r2SCAN meta-GGA gives Sc2Pd2Al3 (space group C2/m) an elastic stiffness constant C44 of 85.2 GPa, an elastic stiffness constant C55 of 53.7 GPa, an elastic stiffness constant C66 of 46.2 GPa, an elastic stiffness constant C15 of -0.4 GPa, an elastic stiffness constant C25 of -5.3 GPa and an elastic stiffness constant C35 of 28.3 GPa.
r2SCAN meta-GGA predicts that Y3Sc3In2 (space group Pmmm) has an elastic stiffness constant C11 of 90.2 GPa, an elastic stiffness constant C12 of 28.8 GPa, an elastic stiffness constant C13 of 35.7 GPa, an elastic stiffness constant C22 of 97.5 GPa, an elastic stiffness constant C23 of 41.5 GPa and an elastic stiffness constant C33 of 97.8 GPa.
r2SCAN meta-GGA gives Cu2RhO2(SeO4) (space group C2/c) an elastic stiffness constant C11 of 179 GPa, an elastic stiffness constant C12 of 103 GPa, an elastic stiffness constant C13 of 108 GPa, an elastic stiffness constant C22 of 223 GPa, an elastic stiffness constant C23 of 106 GPa and an elastic stiffness constant C33 of 273 GPa.
r2SCAN meta-GGA gives AgBi2TaO6 (space group P21/c) an elastic stiffness constant C44 of 65.2 GPa, an elastic stiffness constant C55 of 54.7 GPa, an elastic stiffness constant C66 of 32.9 GPa, an elastic stiffness constant C15 of 4.2 GPa, an elastic stiffness constant C25 of -4.6 GPa and an elastic stiffness constant C35 of 11.8 GPa.
r2SCAN meta-GGA predicts that Y6Rh2In (space group Immm) has an elastic stiffness constant C44 of 33.0 GPa, an elastic stiffness constant C55 of 26.1 GPa and an elastic stiffness constant C66 of 25.2 GPa.
r2SCAN meta-GGA gives Li4OsH6 (space group R-3c) an elastic stiffness constant C11 of 65.5 GPa, an elastic stiffness constant C12 of 4.5 GPa, an elastic stiffness constant C13 of -11.5 GPa, an elastic stiffness constant C33 of 74.1 GPa, an elastic stiffness constant C44 of 14.1 GPa and an elastic stiffness constant C14 of -4.9 GPa.
r2SCAN meta-GGA predicts that copper(I) sulfate (space group C2/c) has an elastic stiffness constant C44 of 9.9 GPa, an elastic stiffness constant C55 of 16.8 GPa, an elastic stiffness constant C66 of 10.3 GPa, an elastic stiffness constant C15 of -0.5 GPa, an elastic stiffness constant C25 of 11.0 GPa and an elastic stiffness constant C35 of 15.4 GPa.
r2SCAN+U predicts that SrMo(PO4)2 (space group P-1) has an elastic stiffness constant C24 of -26.9 GPa, an elastic stiffness constant C25 of 8.2 GPa, an elastic stiffness constant C26 of 4.4 GPa, an elastic stiffness constant C34 of -18.3 GPa, an elastic stiffness constant C35 of 28.5 GPa and an elastic stiffness constant C36 of -3.4 GPa.